Calculated properties

## CaCoGe (space group Pnma), at 6 GPa
HISS results
bulk modulus: 119 GPa

## Cd$_{2}$ZnS$_{2}$Te (space group P3m1)
DFT-PBEsol results
lowest optical phonon at the zone centre (negative if imaginary): 30.34 cm⁻¹
mean lattice thermal conductivity at 300 K: 2.725 W/(m K)
lattice thermal conductivity across the c axis at 300 K: 2.808 W/(m K)
lattice thermal conductivity along the c axis at 300 K: 2.559 W/(m K)
mean lattice thermal conductivity at 300 K with a single isotope of each element: 2.765 W/(m K)

## Cs$_{2}$GeCl$_{4}$ (space group Cmcm)
r2SCAN+rVV10 results
highest vibration at Γ, without the longitudinal shift: 215 cm⁻¹
strongest Raman line between 120 and 400 cm⁻¹: 169 cm⁻¹
scattering efficiency of the strongest Raman line between 120 and 400 cm⁻¹: 4819.2 10⁻⁹ per cm and steradian
share of the strongest Raman line between 120 and 400 cm⁻¹ in the spectrum's area: 42 %
scattering efficiency of all the Raman lines between 120 and 400 cm⁻¹, longitudinal ones aside: 10675.4 10⁻⁹ per cm and steradian

## Na$_{2}$LiRhCl$_{6}$ (space group R3), +0.8% uniaxial strain along [0001]
DFT-PBEsol results
lowest optical phonon at the zone centre (negative if imaginary): 58.72 cm⁻¹
mean electronic relative permittivity: 3.106
long-wavelength refractive index (mean over directions): 1.762
birefringence (extraordinary less ordinary index): -0.152

## monolayer PtS$_{2}$ in contact with Pb(100)
r2SCAN+rVV10 results
unrelaxed work of separation: 0.474 J/m²
spacing: 2.883 Å
work function of the contact: 3.949 eV
change of vacuum level on adding the sheet: 1.036 eV

## hexagonal diyttrium dioxide sulfide, holes
r2SCAN + SOC results
Seebeck coefficient at 300 K (doping 1e+18 per cm³): 597 μV/K
Seebeck coefficient at 300 K (doping 1e+19 per cm³): 400 μV/K
Seebeck coefficient at 300 K (doping 1e+20 per cm³): 217 μV/K
Seebeck coefficient at 300 K (doping 1e+21 per cm³): 70 μV/K

## Ba$_{2}$ThP$_{2}$N$_{6}$ (space group R$\bar{3}$m)
r2SCAN + SOC results
valence spin splitting: 0.00 meV
valence spin splitting coefficient α: 0.00 eV Å
conduction spin splitting: 0.00 meV
conduction spin splitting coefficient α: 0.00 eV Å

## ScCrMn (space group I2$_{1}$2$_{1}$2$_{1}$)
DFT (r2SCAN) results
energy of formation: -0.02 eV per atom